| Formula | Space group | Case | Method | Calculated electronic band gap of the surface [eV] |
|---|---|---|---|---|
| hexagonal RbNiBr$_3$ (21-30) | P6$_3$/mmc, #194 | a half-occupied layer of Ni termination above 2 Br | r²SCAN+U+rVV10 | 1.34 |
| Sr5TeSe4 | I4/m | (310) surface, ending in Sr over Sr3TeSe4 | r²SCAN+rVV10 | 2.45 |